Calculated properties

Task: estimate the r2SCAN result for CaLa5Y4 in P4/mmm.
Answer: G 19.1 GPa, modulus of elasticity in tension 46.9 GPa, Poisson's ratio (μ) 0.23, theoretical density 4.88 g/cm^3, bulk modulus (K) 28.6 GPa and elastic anisotropy (universal index) 1.5

Q: What does r2SCAN give for a (112)-oriented ZrIn3 surface in I4/mmm (terminated by ZrIn3 over ZrIn3)?
A: The outward relaxation of surface Zr atoms relative to the slab center is -0.20 Å.

Q: What does HSE06 give for W3Al5 in Pmmm (on the lattice of Nb3Al5)?
A: The average DOS within approximately ±0.2 eV of the Fermi level is 0.534 states/eV per atom.

Q: What does HISS give for the (110) surface of K3NbO2S2 in Fmm2 (17.2 Å film)?
A: The calculated smallest valence-to-conduction band gap at the same k-point is 4.258 eV.

Q: What does r2SCAN+rVV10 give for CuGa5Te8 in P-42m?
A: The minimum Cu–Te interatomic distance is 2.56 Å and the minimum Ga–Te interatomic distance is 2.61 Å.

Q: What does r2SCAN give for Pt2Ti3Al5 in P4/mmm?
A: The ΔE_f is -0.70 eV/atom.

Task: estimate the r2SCAN+rVV10 result for the (11-20) surface of Mg3In2Se6 in R3 (ending in Se (out of Mg2Se2) over Mg (out of MgSe) and In2Se3 and, on the other side, ending in Se (out of MgSe) over Mg2Se (out of Mg2Se2) and In2Se3).
Answer: mean surface excess energy per unit area 0.62 J/m^2, position of filled surface states above the valence band edge 0.27 eV and tensile surface stress averaged over both faces and all in-plane directions 0.0 N/m

Q: What does r2SCAN give for TbCo2Ge2 in I4/mmm (remark: metallic, and in good metals electrons carry most of the heat)?
A: The B/G is 1.67, the longitudinal sound velocity is 5.01 km s⁻¹, the shear-wave speed c_s is 2.89 km s⁻¹, the Debye velocity is 3.21 km s⁻¹, the T_Debye is 380 K and the amorphous limit of the lattice thermal conductivity is 0.95 W/(m K).

Q: What does r2SCAN give for Pt9CuAl2 in P4/mmm?
A: The mean atoms-in-molecules (AIM) charge on Pt is -0.54 e, the mean atoms-in-molecules (AIM) charge on Cu is 0.48 e and the mean atoms-in-molecules (AIM) charge on Al is 2.20 e.

Task: estimate the r2SCAN result for Mg2AlSi in P21/m.
Answer: L* 84, CIELAB a* -1, colour coordinate b* -2 and chroma C* 2

Task: estimate the HSE06 result for FrAgO2 in Cmcm.
Answer: calculated E_gap 2.69 eV

Q: What does r2SCAN give for Rb3Gd(PO4)2 in P-3m1?
A: The magnetisation μ_0M is 0.35 T.